DFT results

Formula & Space group & Method & Optical reflectivity R at 450 nm [%] & Optical reflectivity R at 550 nm [%] & Optical reflectivity R at 633 nm [%] & Optical reflectivity R at 650 nm [%] \\
\hline
VCrCoIr & Pmmm, orthorhombic & r2SCAN & 61 & 63 & 63 & 63 \\